Simulation summary

DFT (r2SCAN) gives hexagonal Ca1 Cd1 O1 S1 [P6$_{3}$mc] a unit-cell volume (8 atoms) of 156.8 Å³.